DFT results

## TaGe2 (space group P6222)
r2SCAN+SOC results
unit-cell volume: 144.2 Å³
number of formula units Z: 3

## Sn4GeSi7 (space group Cm)
DFT-PBEsol results
unit-cell volume (Z = 2): 591.4 Å³
volume per atom: 24.64 Å³

## Na2W2O7 (space group Cmce)
DFT (r2SCAN) results
unit-cell volume: 1263 Å³
number of atoms in the cell: 88

## ruthenium
DFT-PBEsol results
unit-cell volume (2 atoms): 26.62 Å³
volume per atom: 13.31 Å³

## Cs2KRbTe6 (space group Cm)
MS0 results
unit-cell volume: 877.0 Å³
number of formula units Z: 2
volume per atom: 43.85 Å³

## SrW2O7 (space group P21/c)
DFT (r2SCAN) results
unit-cell volume (Z = 4): 709.2 Å³

## Hf4Zr4Mo3WIr4 (space group P-43m)
DFT-PBEsol results
unit-cell volume: 276.5 Å³
number of formula units Z: 1

## CaPbCl4 (space group P4/nmm)
rev-vdW-DF2 results
unit-cell volume (Z = 2): 316.1 Å³

## Ta2Nb2VMoN6 (space group P-6)
DFT-PBEsol results
unit-cell volume: 129.3 Å³
number of formula units Z: 1

## La2AcO4Br (space group P4/mmm)
DFT (r2SCAN) results
unit-cell volume (8 atoms): 166.7 Å³

## LiCo(SCN)4 (space group P2/m)
r2SCAN+rVV10 results
unit-cell volume (Z = 1): 215.7 Å³

## silver dichloride (space group C2/m)
r2SCAN+rVV10 results
unit-cell volume (6 atoms): 143.5 Å³

## La2Pd2Sn (space group Immm)
r2SCAN+rVV10+SOC results
unit-cell volume (Z = 2): 240.5 Å³

## Sr2Al3Ge (space group Pmm2)
PET-OMat-S (machine-learned potential) results
unit-cell volume (6 atoms): 162.7 Å³

## LiMnCrO4 (space group Imma)
DFT (r2SCAN) results
unit-cell volume (28 atoms): 272.4 Å³
volume per atom: 9.730 Å³

## TiMnAu4Zn2 (space group P4/mmm)
PET-OMat-S (machine-learned potential) results
unit-cell volume (8 atoms): 131.6 Å³
volume per atom: 16.45 Å³